Se8Sn2TiW in C2/m / r2SCAN / unit cell volume (24 atoms) 617.1 Å³ / volume per atom 25.71 Å³
Cr2Fe5 in I4/mmm / r2SCAN / unit-cell volume (Z = 2) 161.4 Å³
Zn4SSe3 in I-42m / HSE06 / cell volume V (16 atoms) 357.2 Å³ / volume per atom 22.32 Å³
AlAs2In in P3m1 / PBEsol / unit cell volume 101.8 Å³ / number of formula units Z 1